{"compound": "monoclinic CeLi₂Rb₂S₄", "space_group": "C2/m", "method": "r2SCAN+rVV10", "energy above hull [meV/atom]": 0.0, "cohesive energy [eV/atom]": 4.13, "density [g/cm³]": 3.42}
{"compound": "rhombohedral MgS (magnesium sulfide)", "space_group": "R3m", "method": "r2SCAN", "energy above hull [meV/atom]": 26, "cohesive energy [eV/atom]": 3.98, "density [g/cm³]": 2.06, "experiment": "MgS (Fm-3m): cohesive energy = 739 kJ/mol (heats of formation), density = 2.66 g/cm³ (calculated from X-ray cell)"}
{"compound": "orthorhombic perovskite lanthanum gallate", "method": "r2SCAN", "energy above hull [meV/atom]": 0.0, "cohesive energy [eV/atom]": 6.02, "density [g/cm³]": 7.21, "experiment": "density = 7.208 g/cm³ (perovskite, from unit-cell volume)"}
{"compound": "trigonal K₂PbSb₂Sn", "space_group": "P3m1", "method": "r2SCAN+rVV10", "energy above hull [meV/atom]": 93, "cohesive energy [eV/atom]": 2.66, "density [g/cm³]": 5.50, "formation energy with spin-orbit coupling [eV/atom]": -0.324}